DFT results

r²SCAN+U gives Li2Al2VO5 (P2/c, #13) a conventional cell volume (40 atoms) of 337.6 Å³.
DFT (PBE) gives CsGaO2 (I-42d) a cell volume V (Z = 4) of 293.9 Å³.